Simulation summary

* LiMgPd2Al2 in P-3m1: r2SCAN meta-GGA color coordinate L* 81, a* (CIELAB colour) 9, b* coordinate in CIELAB colour space 25, C* value in CIELAB color space 26
* monoclinic ScTaO<sub>4</sub> (110) grown on cubic CdSe (110): r²SCAN+rVV10 interface separation energy 0.430 J/m^2, smallest cross-interface atomic separation 2.26 Å, interface dipole Δ -0.337 eV
* B4 Mo3 Ti3 in No. 38: r2SCAN meta-GGA bulk modulus B 253 GPa
* Co1 Ni1 Si2 Ti2 in No. 26: r²SCAN+rVV10 E<sub>form</sub> -0.8 eV atom⁻¹